When TlNa2BO3 (Pmmn, No. 59) is calculated with r2SCAN, the density is 5.42 g/cm³, the energy above competing phases is 15 meV/atom and the cohesive energy is 4.61 eV/atom. We ran r2SCAN on Eu2SrBN3 (P4/mmm, No. 123) and found that its density is 6.33 g/cm³, its energy above competing phases is 32 meV/atom, its cohesive energy is 5.00 eV/atom and its states at Fermi level is 0.13 per eV per atom. When trisodium oxybromide (Na3OBr) (Pm-3m, No. 221) is calculated with r2SCAN+rVV10, the density is 2.98 g/cm³, the energy above competing phases is -7 meV/atom and the cohesive energy is 3.12 eV/atom. We ran r2SCAN on BeScSi (P-6m2, No. 187) and found that its density is 3.01 g/cm³, its energy above competing phases is -22 meV/atom, its cohesive energy is 4.79 eV/atom and its states at Fermi level is 0.37 per eV per atom. When AlFeMnV (F-43m, No. 216) is calculated with r2SCAN, the density is 5.88 g/cm³, the energy above competing phases is 60 meV/atom, the cohesive energy is 4.29 eV/atom and the states at Fermi level is 0.79 per eV per atom. When HfTa4C4N (I4/m) is calculated with r2SCAN, the density is 14.22 g/cm³, the energy above competing phases is 27 meV/atom, the cohesive energy is 8.25 eV/atom and the states at Fermi level is 0.31 per eV per atom. Experimentally, CdSiAs2 (I-42d) has a density of 5.12 g/cm³ (chalcopyrite, from lattice constants). When chalcopyrite cadmium silicon diarsenide is calculated with PBE, the density is 4.88 g/cm³, the energy above competing phases is -26 meV/atom and the cohesive energy is 2.94 eV/atom. When Sn2BaP2 (P6_3/mmc, No. 194) (no spin) is calculated with r2SCAN, the density is 5.24 g/cm³, the cohesive energy is 3.64 eV/atom and the states at Fermi level is 0.01 per eV per atom.